DFT results

r²SCAN predicts that LiCeCu2P2 (P-3m1) has a σ_abs/V for a small spherical nanoparticle in water at λ = 400–700 nm of 13 μm²/μm³ and a σ_abs/V for a small spherical nanoparticle in water at λ = 700–1350 nm of 2.8 μm²/μm³.
r²SCAN gives Ca4Mg3 (P6/mmm) a σ_abs/V for a small spherical nanoparticle in water at λ = 400–700 nm of 62 μm²/μm³ and a σ_abs/V for a small spherical nanoparticle in water at λ = 700–1350 nm of 2.5 μm²/μm³.
r²SCAN predicts that Rh2TaSi (I4/mmm) has a σ_abs/V for a small spherical nanoparticle in water at λ = 400–700 nm of 9.6 μm²/μm³ and a σ_abs/V for a small spherical nanoparticle in water at λ = 700–1350 nm of 4.5 μm²/μm³.
r²SCAN+rVV10 gives BiSnSe3 (P21/m) a σ_abs/V for a small spherical nanoparticle in water at λ = 400–700 nm of 6.9 μm²/μm³ and a σ_abs/V for a small spherical nanoparticle in water at λ = 700–1350 nm of 2.9 μm²/μm³.
r²SCAN predicts that LaMg2Pd4Al (R-3m) has a σ_abs/V for a small spherical nanoparticle in water at λ = 400–700 nm of 28 μm²/μm³ and a σ_abs/V for a small spherical nanoparticle in water at λ = 700–1350 nm of 3.7 μm²/μm³.
r²SCAN gives Ca2LaRh (Pnma) a σ_abs/V for a small spherical nanoparticle in water at λ = 400–700 nm of 26 μm²/μm³ and a σ_abs/V for a small spherical nanoparticle in water at λ = 700–1350 nm of 6.7 μm²/μm³.
r²SCAN predicts that LaZn2AlGe (P4/nmm) has a σ_abs/V for a small spherical nanoparticle in water at λ = 400–700 nm of 12 μm²/μm³ and a σ_abs/V for a small spherical nanoparticle in water at λ = 700–1350 nm of 4.5 μm²/μm³.
r²SCAN predicts that Y2Zn3Ge4 (Cmce) has a σ_abs/V for a small spherical nanoparticle in water at λ = 400–700 nm of 12 μm²/μm³ and a σ_abs/V for a small spherical nanoparticle in water at λ = 700–1350 nm of 3.9 μm²/μm³.